Calculated properties

Q: What does r2SCAN meta-GGA give for Al1 O6 Ta2 (space group P42/mnm)?
A: The E_hull is 34 meV/atom, the crystal binding energy relative to isolated atoms is 7.13 eV/atom, the ρ_calc is 8.36 g/cm^3 and the formation energy with SOC is -3.066 eV/atom.

Task: estimate the r2SCAN meta-GGA result for Sb1 Ti4 (space group Imma).
Answer: total ms (with SOC) 1.05 μB per formula unit